Calculated properties

Formula	Symmetry	System	Method	Mean atomic volume [Å^3/atom]
C15 Al2Sc	Fd-3m	-	MS2	17.9
Ag7CuBa4	Fmm2	-	HSEsol	28.5
HfTi2HgC2Bi	R3m	-	r2SCAN	16.4
AgY2Cd	P4/mmm	-1.2% biaxial strain parallel to (001)	MACE-MPA-0 (machine-learned potential)	25.1